{"formula": "BaBS3", "sg": "P1", "xc": "perturbation theory for the dielectric response (r2SCAN)", "electronic permittivity behind the polarons": 4.43}